[r2SCAN+D4] ZnCdInPN4 (No. 7) (remark: doubtful: it includes the strain energy of another functional's geometry): ΔE_mix vs. Pmn21 Zn2InPN4 and Pmn21 Cd2InPN4 = 8.770 meV per atom